Formula, Space group, Method, Result
AgCoF4, C2/m, r2SCAN+U, n-type DOS effective mass 35 m_0; conduction band effective density of states N_c at room temperature 5.1e+21 cm^-3; spacing of the two lowest conduction bands in the spin channel of the CBM 0.00 eV; valence-band hole effective mass 4.6 m_0; DOS effective mass m*_DOS (holes) 8.9 m_0; VB effective density of states at room temperature 6.7e+20 cm^-3
orthorhombic C3H7MgNO7, "P2_12_12_1, orthorhombic", r2SCAN+rVV10, n-type DOS effective mass 6.9 m_0; conduction band effective density of states N_c at room temperature 4.6e+20 cm^-3; energy offset of the second conduction band from the first 0.00 eV; valence-band hole effective mass 5.7 m_0; DOS effective mass m*_DOS (holes) 10 m_0; VB effective density of states at room temperature 8.2e+20 cm^-3
trigonal KBiCdBr6, "P-31c, trigonal", r2SCAN+rVV10, n-type DOS effective mass 1.8 m_0; conduction band effective density of states N_c at room temperature 6.2e+19 cm^-3; energy offset of the second conduction band from the first 0.00 eV; valence-band hole effective mass 11 m_0; DOS effective mass m*_DOS (holes) 16 m_0; VB effective density of states at room temperature 1.5e+21 cm^-3
Sr2GaRuO6, Fm-3m, r2SCAN meta-GGA, n-type DOS effective mass 2.4 m_0; conduction band effective density of states N_c at room temperature 9.1e+19 cm^-3; spacing of the two lowest conduction bands in the spin channel of the CBM 0.42 eV; valence-band hole effective mass 1.9 m_0; DOS effective mass m*_DOS (holes) 3.1 m_0; VB effective density of states at room temperature 1.3e+20 cm^-3
Ra2YbAmO6, Fm-3m, r2SCAN meta-GGA, n-type DOS effective mass 3.6 m_0; conduction band effective density of states N_c at room temperature 1.7e+20 cm^-3; spacing of the two lowest conduction bands in the spin channel of the CBM 0.05 eV; energy of the opposite-spin conduction band minimum above the CBM 0.98 eV; valence-band hole effective mass 5.6 m_0; DOS effective mass m*_DOS (holes) 5.4 m_0
Na4CuO3, Cc, r2SCAN meta-GGA, n-type DOS effective mass 4.6 m_0; conduction band effective density of states N_c at room temperature 2.5e+20 cm^-3; spacing of the two lowest conduction bands in the spin channel of the CBM 0.00 eV; energy of the opposite-spin conduction band minimum above the CBM 0.53 eV; valence-band hole effective mass 5.9 m_0; DOS effective mass m*_DOS (holes) 7.0 m_0
monoclinic SrMnGe2S6, "C2/c, monoclinic", r2SCAN+rVV10, n-type DOS effective mass 4.3 m_0; conduction band effective density of states N_c at room temperature 2.2e+20 cm^-3; spacing of the two lowest conduction bands in the spin channel of the CBM 0.04 eV; valence-band hole effective mass 2.9 m_0; DOS effective mass m*_DOS (holes) 5.3 m_0; VB effective density of states at room temperature 3.1e+20 cm^-3
TlPbBr2Cl, Cmcm, r2SCAN+rVV10, n-type DOS effective mass 0.86 m_0; conduction band effective density of states N_c at room temperature 2e+19 cm^-3; energy offset of the second conduction band from the first 0.03 eV; valence-band hole effective mass 0.88 m_0; DOS effective mass m*_DOS (holes) 1.4 m_0; VB effective density of states at room temperature 3.9e+19 cm^-3
monoclinic SrBiGaS4, "P2_1/m, monoclinic", r2SCAN+rVV10, n-type DOS effective mass 2.5 m_0; conduction band effective density of states N_c at room temperature 9.9e+19 cm^-3; energy offset of the second conduction band from the first 0.07 eV; valence-band hole effective mass 1.1 m_0; DOS effective mass m*_DOS (holes) 1.4 m_0; VB effective density of states at room temperature 4.2e+19 cm^-3
Fr3Li2F5, Fmm2, r2SCAN meta-GGA, n-type DOS effective mass 0.42 m_0; conduction band effective density of states N_c at room temperature 6.8e+18 cm^-3; energy offset of the second conduction band from the first 0.73 eV; valence-band hole effective mass 1.8 m_0; DOS effective mass m*_DOS (holes) 4.2 m_0; VB effective density of states at room temperature 2.1e+20 cm^-3
trigonal Pu2H2Br3Cl, "P3m1, trigonal", r2SCAN+rVV10, n-type DOS effective mass 9.9 m_0; conduction band effective density of states N_c at room temperature 7.8e+20 cm^-3; spacing of the two lowest conduction bands in the spin channel of the CBM 0.02 eV; DOS effective mass m*_DOS (holes) 23 m_0; VB effective density of states at room temperature 2.8e+21 cm^-3; ΔE to next VB (same spin) 0.03 eV
tetragonal Cs2SnBr5Cl, "I4mm, tetragonal", r2SCAN+rVV10, n-type DOS effective mass 0.40 m_0; conduction band effective density of states N_c at room temperature 6.2e+18 cm^-3; energy offset of the second conduction band from the first 3.98 eV; valence-band hole effective mass 1.4 m_0; DOS effective mass m*_DOS (holes) 2.9 m_0; VB effective density of states at room temperature 1.2e+20 cm^-3
trigonal LiAgTiF6, "P-31c, trigonal", r2SCAN meta-GGA, n-type DOS effective mass 20 m_0; conduction band effective density of states N_c at room temperature 2.2e+21 cm^-3; energy offset of the second conduction band from the first 0.00 eV; valence-band hole effective mass 8.9 m_0; DOS effective mass m*_DOS (holes) 14 m_0; VB effective density of states at room temperature 1.3e+21 cm^-3
C2H9GaN2, Cc, r2SCAN+rVV10, n-type DOS effective mass 4.0 m_0; conduction band effective density of states N_c at room temperature 2e+20 cm^-3; energy offset of the second conduction band from the first 0.15 eV; valence-band hole effective mass 1.9 m_0; DOS effective mass m*_DOS (holes) 4.2 m_0; VB effective density of states at room temperature 2.1e+20 cm^-3
rhombohedral Mn2TiSnO6, "R3, rhombohedral", r2SCAN+U, n-type DOS effective mass 2.4 m_0; conduction band effective density of states N_c at room temperature 9.4e+19 cm^-3; spacing of the two lowest conduction bands in the spin channel of the CBM 0.37 eV; energy of the opposite-spin conduction band minimum above the CBM 0.03 eV; valence-band hole effective mass 4.0 m_0; DOS effective mass m*_DOS (holes) 3.7 m_0
RbMgVO4, F-43m, r2SCAN meta-GGA, n-type DOS effective mass 6.2 m_0; conduction band effective density of states N_c at room temperature 3.9e+20 cm^-3; energy offset of the second conduction band from the first 0.27 eV; valence-band hole effective mass 2.8 m_0; DOS effective mass m*_DOS (holes) 13 m_0; VB effective density of states at room temperature 1.2e+21 cm^-3
monoclinic Fr5PuO6, "C2/m, monoclinic", r2SCAN+rVV10, n-type DOS effective mass 14 m_0; conduction band effective density of states N_c at room temperature 1.3e+21 cm^-3; spacing of the two lowest conduction bands in the spin channel of the CBM 0.00 eV; energy of the opposite-spin conduction band minimum above the CBM 0.16 eV; valence-band hole effective mass 2.1 m_0; DOS effective mass m*_DOS (holes) 3.0 m_0
monoclinic C18H38N4O7, "C2, monoclinic", r2SCAN+rVV10, n-type DOS effective mass 7.8 m_0; conduction band effective density of states N_c at room temperature 5.5e+20 cm^-3; energy offset of the second conduction band from the first 0.00 eV; valence-band hole effective mass 9.9 m_0; DOS effective mass m*_DOS (holes) 7.3 m_0; VB effective density of states at room temperature 5e+20 cm^-3
triclinic C12H12AgCuN3O7, "P-1, triclinic", r2SCAN+rVV10, n-type DOS effective mass 13 m_0; conduction band effective density of states N_c at room temperature 1.2e+21 cm^-3; spacing of the two lowest conduction bands in the spin channel of the CBM 0.00 eV; energy of the opposite-spin conduction band minimum above the CBM 1.07 eV; valence-band hole effective mass 16 m_0; DOS effective mass m*_DOS (holes) 5.5 m_0
triclinic YBi7Ti6O24, "P1, triclinic", r2SCAN meta-GGA, n-type DOS effective mass 1.7 m_0; conduction band effective density of states N_c at room temperature 5.6e+19 cm^-3; energy offset of the second conduction band from the first 0.33 eV; valence-band hole effective mass 7.1 m_0; DOS effective mass m*_DOS (holes) 8.2 m_0; VB effective density of states at room temperature 5.9e+20 cm^-3
rhombohedral TlPF6, "R-3, rhombohedral", r2SCAN meta-GGA, n-type DOS effective mass 1.6 m_0; conduction band effective density of states N_c at room temperature 5.1e+19 cm^-3; energy offset of the second conduction band from the first 1.62 eV; valence-band hole effective mass 3.4 m_0; DOS effective mass m*_DOS (holes) 12 m_0; VB effective density of states at room temperature 1.1e+21 cm^-3
tetragonal CuZn2SbSe4, "I-42m, tetragonal", r2SCAN+rVV10, n-type DOS effective mass 1.3 m_0; conduction band effective density of states N_c at room temperature 3.9e+19 cm^-3; energy offset of the second conduction band from the first 0.07 eV; valence-band hole effective mass 0.72 m_0; DOS effective mass m*_DOS (holes) 1.8 m_0; VB effective density of states at room temperature 6.1e+19 cm^-3
tetragonal CdIn2SnBr6, "P4mm, tetragonal", r2SCAN+rVV10, n-type DOS effective mass 0.70 m_0; conduction band effective density of states N_c at room temperature 1.5e+19 cm^-3; energy offset of the second conduction band from the first 1.36 eV; valence-band hole effective mass 0.37 m_0; DOS effective mass m*_DOS (holes) 0.42 m_0; VB effective density of states at room temperature 6.7e+18 cm^-3
tetragonal SrFeSi4O10, "P4/ncc, tetragonal", r2SCAN+U, n-type DOS effective mass 0.34 m_0; conduction band effective density of states N_c at room temperature 4.9e+18 cm^-3; spacing of the two lowest conduction bands in the spin channel of the CBM 0.34 eV; energy of the opposite-spin conduction band minimum above the CBM 0.27 eV; DOS effective mass m*_DOS (holes) 15 m_0; VB effective density of states at room temperature 1.5e+21 cm^-3